A N atom occupying an O lattice site in AlTaO4 (I4_1md) (on the 8b lattice site at 0, 0.19, 0.76) was studied in r2SCAN with HSE06 band edges (remark: further charges may be stable), where its transition level above valence band (0/-1) equals 1.62 eV and its transition level below conduction band (0/-1) equals 2.65 eV. Within r2SCAN, Mg on Hf's site next to Nb on Hf's site in monoclinic HfO2 (P21/c) (remark: the host may rearrange around Mg_Hf–Nb_Hf(+1)) is found to have a transition level above valence band (+1/-1) of 0.28 eV. Within HSE06, Ge on P's site in LaSi2P6 (Cmc21) (site 4a at 0 0.08 0.72) is found to have a transition level above valence band (0/-1) of 0.14 eV and a transition level below conduction band (0/-1) of 1.32 eV. Within r2SCAN with HSE06 band edges, Li on Mg's site in Mg3(BO3)2 (Pnnm) (site 2a at 0 0 0) (remark: further charges may be stable) is found to have a transition level above valence band (0/-1) of 2.00 eV and a transition level below conduction band (0/-1) of 5.27 eV. Within HSE06, interstitial Zr in ZrO2 (P42/nmc) (remark: further charges may be stable) is found to have a transition level above valence band (+1/0) of 4.28 eV and a transition level below conduction band (+1/0) of 1.44 eV. Within r2SCAN with HSE06 band edges, the Ga self-interstitial in orthorhombic LaGaO3 (Pnma) (remark: further charges may be stable) is found to have a transition level above valence band (+3/+1) of 3.47 eV and a transition level below conduction band (+3/+1) of 1.95 eV.